Sr2Ba4Te5S (#8) was studied in HSE06, where its cell volume (24 atoms) equals 952.1 Å³.
Within HSE12s, IrSr2H5 (#107) is found to have a cell volume of 221.2 Å³, a number of atoms in the cell of 16 and a volume per atom of 13.82 Å³.
Within PET-MAD-S 1.6+D3(BJ) (machine-learned potential), AlGa3In3P7 (#160) is found to have a cell volume (hexagonal axes) of 935.2 Å³, a number of formula units Z of 3 and a volume per atom of 22.27 Å³.
Within rigid-ion Morse (force field), ZnMgO2 (#123) is found to have a cell volume (4 atoms) of 37.16 Å³ and a volume per atom of 9.290 Å³.
ZrO2 (P42/nmc) was studied in r2SCAN, where its cell volume equals 67.80 Å³ and its number of formula units Z equals 2.
Within PBEsol, at 300 K with vibrations, on the crystal relaxed again in that, C15 Al2Ca is found to have a cell volume of 509.5 Å³, a number of formula units Z of 8 and a volume per atom of 21.23 Å³.
Sn2Pb2S3Se (#166) was studied in PBEsol, where its cell volume (hexagonal axes) equals 607.8 Å³ and its number of formula units Z equals 3.
Within PBEsol, Mo2CoW (#12) is found to have a cell volume (Z = 4) of 228.7 Å³.